Calculated properties

| Compound | Space group | System | measured | Theory | Result |
|---|---|---|---|---|---|
| PtNb2S6 | C2/m | at 1.5 GPa | - | r²SCAN+D3(BJ) | lattice parameter along the a axis 11.56 angstrom; b-axis lattice constant 3.256 angstrom; lattice parameter c 9.791 angstrom; D_calc 5.694 g cm⁻³; average nearest-neighbor distance 2.391 angstrom; smallest first-neighbour distance of platinum 2.320 angstrom |
| MgVGe | P4/nmm | - | - | r²SCAN | real part of the relative permittivity at 633 nm 6.6; imaginary part of the dielectric constant at a wavelength of 633 nm 19 |
| Rb2CdThS4 | P2/m | - | - | r²SCAN+rVV10 shifted to the HSE06 gap | long-wavelength limit of the optical refractive index n∞ 2.22; high-frequency dielectric constant ε∞ 4.92; refractive index at 589 nm 2.33; birefringence in the long-wavelength limit 0.116; optical birefringence at 589 nm 0.149; Abbe value 14 |
| Mg2ScNbO6 | R3 | - | - | r²SCAN | Fröhlich polaron coupling constant for holes 3.57; binding energy of the hole polaron 324 meV; m* (hole polaron) 5.0 mₑ; mean LO phonon frequency ωLO 86 meV |
| rhombohedral PtTi3Te6 | R-3, No. 148 | - | - | r²SCAN | imaginary part of the dielectric constant due to interband transitions at 0.5 eV 56; imaginary part of the dielectric constant due to interband transitions at 0.75 eV 39; imaginary part of the dielectric constant due to interband transitions at 1 eV 19; imaginary part of the dielectric constant due to interband transitions at 1.25 eV 16; imaginary part of the dielectric constant due to interband transitions at 1.5 eV 18; imaginary part of the dielectric constant due to interband transitions at 2 eV 13 |
| tetragonal RuPtAl2 | P4/mmm, No. 123 | - | - | HSE06 | ΔHf -1.16 eV per atom |
| rhombohedral LiSbF6 | R-3, No. 148 | missing F atom (V(F)), growth conditions most conducive to defect formation | - | r²SCAN with HSE06 band edges | formation energy ΔEf with the Fermi level at the center of the bandgap 0.86 eV |
| monoclinic Cu2RuO5 | C2/m, No. 12 | - | - | r²SCAN | D_calc 4.85 g cm⁻³ |
| tetragonal EuRu2As2 | I4/mmm, No. 139 | - | - | r²SCAN | ρλ along the worst axis 23.9 ×10⁻¹⁶ Ω m²; transport spin polarisation -13 % |
| orthorhombic Fe2Pt3 | Fdd2, No. 43 | - | - | r²SCAN + SOC | hardness parameter κ 1.44; upper limit of the energy product 307 kJ/m³; spin-only magnetisation 1.24 T |
| monoclinic AcTiTaO6 | C2, No. 5 | - | - | r²SCAN | effective mass mn* for electrons 5° away from the c axis 3.0 mₑ; electron effective mass along b 7.4 mₑ; effective electron mass at 5° to the a* axis 8.8 mₑ |
| cubic BN | F-43m, No. 216 | under biaxial strain of +0.8% in the (110) plane | unstrained BN (cubic, F-43m): band gap = 6.4 eV | TASK | calculated band-gap energy 5.34 eV |